W2ThO8 (I-4, No. 82) by r²SCAN => density 7.55 g/cc, formation energy with respect to competing phases 43 meV per atom, cohesion energy 6.84 eV atom⁻¹